When Sr2CdZnO2S2 (P3m1) is calculated with DFT-r2SCAN, the cv at 298 K is 0.397 J g⁻¹ K⁻¹.
When Sr₂GeTe₂S₂ (P2₁/m) is calculated with r2SCAN+rVV10, the cv at 298 K is 0.291 J g⁻¹ K⁻¹.
We ran DFT-r2SCAN on baryte (BaSO₄) and found that its cv at 298 K is 0.434 J g⁻¹ K⁻¹.
We ran DFT-r2SCAN on Ca₂MoN₃ (P1̄) and found that its cv at 298 K is 0.539 J g⁻¹ K⁻¹.